HSE06 with spin-orbit coupling gives BiO6PbYZr (P2/c) a CB-edge spin splitting Δc from HSE06 of 0.000 meV, a HSE06 band-gap energy (SOC included) of 2.79 eV, a HSE06 spin splitting at the valence band maximum of 0.000 meV, a HSE06 linear spin-splitting constant α_VBM of 0.00 eV Å, a linear spin-splitting coefficient at the conduction band minimum (HSE06) of 0.00 eV Å and a difference between the minimum direct gap and the fundamental gap (HSE06+SOC) of 0.12 eV.